Simulation summary

1. LaMgRh2Ga2 [#164]: r²SCAN perceptual lightness L* 77, colour parameter a* 3, CIE b* 5, C* value in CIELAB color space 6
2. Pd2AgAu [#74]: r²SCAN perceptual lightness L* 80, colour parameter a* 1, CIE b* 6, C* value in CIELAB color space 6
3. BaPtAg [#187]: r²SCAN perceptual lightness L* 68, colour parameter a* 3, CIE b* -6, C* value in CIELAB color space 6
4. MgGa3 [#139]: r²SCAN perceptual lightness L* 95, colour parameter a* 0.00, CIE b* 0.00, C* value in CIELAB color space 0.00